DFT results

## Pb2SnSe3 (space group P-3m1)
MACE-MPA-0 (machine-learned potential) results
unit-cell volume: 176.1 Å³
number of formula units Z: 1

## ordered AgBr0.25Cl0.75 (space group Pm-3m)
optB88-vdW results
unit-cell volume (8 atoms): 182.2 Å³